At the r2SCAN level, In2PdSr3 (space group Pnma, no. 62) shows an electrons per atom (filled shells, Pd 4d) of 9.5, a band centre from the Fermi level (filled shells, Pd 4d) of -2.84 eV, an electrons per atom (filled shells, In 5s) of 1.6, a band centre from the Fermi level (filled shells, In 5s) of -5.29 eV, an electrons per atom (filled shells, In 5p) of 2.9 and a band centre from the Fermi level (filled shells, In 5p) of -1.23 eV.
At the r2SCAN level, Au6Mg5Ti (space group Immm, no. 71) shows a calculated band gap with spin-orbit coupling of 0.00 eV.
At the r²SCAN+rVV10 level, ScSe4U (space group P2/m, no. 10) shows an electron mass within layers of 3.2 m_e, an electron density of states mass of 6.2 m_e, an effective density of conduction states at 300 K of 3.9e+20 per cm³, a distance to the next conduction band of its spin of 0.09 eV, a hole mass of 1.2 m_e and a hole mass within layers of 0.93 m_e.
According to r²SCAN+rVV10, C10H8N14Zn (space group P-1) has a field gradient Vzz (Zn) of -4.08 ×10²¹ V/m², a field gradient's asymmetry (Zn) of 0.25, a quadrupole coupling size (Zn) of 12.0 MHz and a highest NQR line (Zn) of 3.56 MHz.
According to r²SCAN + SOC, Co2Nb4PdSe12 (space group C2/m, no. 12) (remark: The undoped crystal's own electrons and holes change the coefficient by 10 μV/K or more up to 10²⁰ per cm³ at 300 K, up to 10²⁰ at 600 K and up to 10²⁰ at 900 K, and the second set's often at heavier doping and lower temperature too. Those values hang on the overlap, and on giving electrons and holes the same relaxation time. r2SCAN can close a real gap) has a undoped conductivity over relaxation time (best conducting, 600 K) of 59 ×10¹⁸ per Ω m s, a undoped conductivity over relaxation time (best conducting, 900 K) of 65 ×10¹⁸ per Ω m s, a undoped conductivity over relaxation time (second, 300 K) of 1.9 ×10¹⁸ per Ω m s, a undoped conductivity over relaxation time (second, 600 K) of 1.9 ×10¹⁸ per Ω m s and a undoped conductivity over relaxation time (second, 900 K) of 2.0 ×10¹⁸ per Ω m s.
At the r2SCAN level, Tc2IrN (space group P-6m2) shows a volume of 11.9 Å³ per atom.
At the r2SCAN level, BeCu2SiTe4 (102) (space group I-42m, no. 121) shows a surface energy of 0.40 J/m².
According to r2SCAN, La2PtO5 (space group I4/mcm) (remark: the magnetic order is undecided) has a magnetic moment of 0.25 μB per atom.
At the r2SCAN level, Pd5PtY6 (space group Cmmm, no. 65) shows a colour CIELAB (L*) of 75, a colour CIELAB (a*) of 5, a colour CIELAB (b*) of 16 and a colour CIELAB (C*) of 17.
At the HSE06 + SOC level, Rb2Se2Te (space group Cmc2_1, no. 36) shows a undoped Seebeck coefficient (900 K) of -557 μV/K.
According to r2SCAN, Pd3Pt3Rh (space group R-3, no. 148) has a states at Fermi level with spin-orbit coupling of 1.22 per eV per atom.
According to HSE06, La2O4 (space group C2/m, no. 12) has a calculated band gap of 4.52 eV.
According to r2SCAN, CuLi3O2 (space group Ibam, no. 72) has a calculated least direct gap of 2.26 eV.
At the HSE06 level, Hf2NiSi2 (space group Immm) shows a volume of 15.5 Å³ per atom.
At the r²SCAN + SOC level, Cl3FrV (space group P6_3/mmc, no. 194) shows an orbital moments (spins along c, V) of -0.024 μB and an orbital moments (spins along a, V) of -0.021 μB.
According to HSE06, C18H20N2S2 (space group P-1, no. 2) has a calculated band gap of 3.55 eV.
According to Boltzmann equation in PET-MAD, on a structure that the potential relaxed and DFT didn't, H2MgO2 (space group P-3m1, no. 164) (temperature: 300) has a mean width of the phonons, as a share of their frequency, at 300 K by the Boltzmann equation in a learned potential of 44.34 %.
At the r2SCAN level, MgCuGe (space group I4/mmm) shows a nearest neighbours (Cu–Ge) of 2.50 Å and a nearest neighbours (Mg–Ge) of 2.74 Å.
At the r²SCAN+U level, AlO8VW2 (space group P2/c, no. 13) shows a bulk modulus of 230 GPa.
At the HSE06 level, an interstitial hydrogen atom in CdCu2S2Se2Sn (space group C2, no. 5) shows a transition level above valence band (+1/0) of 0.86 eV and a transition level below conduction band (+1/0) of 0.00 eV.
At the r2SCAN level, Hg2ZnS3 (space group P3m1) shows a largest shear thickness coupling k2 of 5.4 %, a largest clamped film e31f of 0.55 C/m² and a largest harvesting figure of 1.9 GPa.
According to PBEsol, Mg2Hf2Ti (space group I4/mmm) has a lowest optical phonon at the zone centre (negative if imaginary) of 73.65 cm⁻¹.
At the r2SCAN level, GdPt3 (space group Pm-3m) shows a largest spin moment within a sphere of 7.01 μB.
At the HSE06 level, NbOBr3 (space group P-421m) shows a calculated band gap of 2.97 eV.
According to vdW-DF-cx, In4GaP2Sb3 (space group R3m) (+2.4% biaxial strain in the (0001) plane) has a volume of 31.5 Å³ per atom.
According to HSE06, the hydrogen–hydrogen complex (H(i)–H(i)) in cubic O3Sc2 has a transition level above valence band (+2/0) of 3.45 eV, a transition level below conduction band (+2/0) of 2.25 eV, a transition level above valence band (0/-2) of 4.09 eV and a transition level below conduction band (0/-2) of 1.61 eV.
At the PBEsol level, AuCuPt4 (space group P4/mmm, no. 123) shows a phonon-limited resistivity at 300 K of 11.9 μΩ cm.
According to r2SCAN, BaGa4Se7 (space group Pc, no. 7) has a magnetic moment of 0.00 μB per atom.
At the PET-OMat-S (machine-learned potential) level, Bi3F16Fe2Sb (space group Cm, no. 8) shows a shear modulus (Hill average) of 22.23 GPa, a Young's modulus (Hill average) of 57.13 GPa, a highest zone-centre vibration of the computed cell of 501.7 cm⁻¹, an energy of mixing from FeBi2F8 and FeSb2F8 in the C2/m structure of 7.142 meV/atom, a Poisson's ratio (Hill average) of 0.285 and a longitudinal speed of sound in a polycrystal of 3.587 km/s.
At the HSE06 level, AsBeGeP (space group I2_12_12_1, no. 24) shows a calculated least direct gap of 1.76 eV and a calculated band gap with spin-orbit coupling of 1.33 eV.
According to r2SCAN, H12Ir2Sr3 (space group P-3m1, no. 164) has an energy above hull of 0.0 meV/atom, a cohesive energy of 3.48 eV/atom, a density of 5.52 g/cm³ and a formation energy with spin-orbit coupling of -0.678 eV/atom.
According to r²SCAN+rVV10 with HSE06 band edges, NaCl (110) [Fm-3m] with a BeTe (110) [F-43m] overlayer, coincidence cell 3 has a valence offset (film less substrate) of 4.59 eV and a conduction offset (film less substrate) of 0.286 eV.